rhombohedral La$_4$Ce$_3$NdN$_8$ in R$\bar{3}$m, No. 166 / r²SCAN / minimum Ce–N interatomic distance: 2.53 Å / minimum Nd–N interatomic distance: 2.57 Å / minimum La–N interatomic distance: 2.61 Å
monoclinic AgSbSO$_2$F$_6$ in P2$_1$/c, No. 14, 121Sb Mössbauer spectrum / r²SCAN / δ$_{IS}$ (Sb, rel. to InSb): 9.75 mm/s / Sb quadrupole coupling constant: 0.36 mm/s / electric field gradient V$_{zz}$ at Sb: -0.83 ×10²¹ V/m² / Sb quadrupolar asymmetry parameter η$_Q$: 0.28
triclinic C$_8$H$_{14}$N$_4$OS in P$\bar{1}$, No. 2 / r²SCAN+rVV10 / electric field gradient V$_{zz}$ at O: -15.2 ×10²¹ V/m² / O quadrupolar asymmetry parameter η$_Q$: 0.21 / unsigned quadrupole coupling constant (QCC) of O: 9.39 MHz / highest-frequency O NQR line: 2.79 MHz / electric field gradient V$_{zz}$ at S: -21.7 ×10²¹ V/m² / S quadrupolar asymmetry parameter η$_Q$: 0.90
orthorhombic Ni$_6$S$_5$ in Cmc2$_1$, No. 36 / r²SCAN / density of states at the Fermi energy: 0.48 per eV per atom
cubic strontium nitride in Ia$\bar{3}$, No. 206 / r²SCAN / ΔH$_f$: -0.66 eV/atom; vs observed: Sr3N2 (phase not stated): formation enthalpy -93.4 kcal/mol, or -0.81 eV/atom (298 K)
K2AuP in Cmcm, interstitial H / r²SCAN+rVV10 with HSE06 band edges (remark: further charges may be stable) / (+/-) level relative to the valence band maximum: 1.31 eV / (+/-) level's depth below the conduction band minimum: 0.18 eV
monoclinic LiCrGe$_2$O$_6$ in C2/c, No. 15 / PBEsol+DMFT / maximum PM-phase persistent d-shell moment: 2.925 μB / maximum instantaneous local moment of a d shell: 3.059 μB
monoclinic Mn$_2$Fe$_2$PtNi$_3$ in C2/m, No. 12 / SOGGA / DOS within ~0.4 eV of E$_F$: 0.993 states/eV per atom / maximum spin magnetic moment on a single atom: 3.015 μB